With r²SCAN+rVV10 with HSE06 band edges, we obtain for the AgScO2(0001)/PdF4(110) heterointerface a valence band lineup (AgScO2 measured from PdF4) of 1.61 eV and a conduction band lineup (AgScO2 measured from PdF4) of 2.18 eV.
With r²SCAN+rVV10 with HSE06 band edges, we obtain for the hexagonal MoTe2(0001)/La2SiO5(10-1) heterointerface a valence band lineup (MoTe2 measured from La2SiO5) of 1.88 eV and a conduction band lineup (MoTe2 measured from La2SiO5) of -3.15 eV.